Calculated properties

formula	space group	case	method	result
argyrodite Li<sub>6</sub>O(PO<sub>4</sub>)Br	-	-	r²SCAN	energy separation ΔE to the next valence band 0.00 eV
Cu2 Nb8 O21	C2/m	-	r²SCAN	percent change in lattice parameter a per 1% change in volume 0.34; relative change in lattice constant b (%) for a volume expansion of 1% 0.29; percent change in lattice parameter c per 1% change in volume 0.36
Hf2SiAsTe2	P-4m2	-	r2SCAN+rVV10	calculated energy gap including spin-orbit interaction 0.00 eV
CsCl-type PdBe	-	(100)-oriented surface, terminated by half a layer of Be, with Pd beneath	r²SCAN	outward displacement of the outermost Be atoms relative to the slab centre -0.33 Å